SrTa2V2O11 in Cm, #8 by r2SCAN => cell volume 474.9 Å³, number of atoms in the cell 32
ordered W0.5Mo0.5S2 in P-3m1, #164 by CHGNet 0.3.0+D3(BJ) (machine-learned potential) => cell volume 211.5 Å³, number of atoms in the cell 12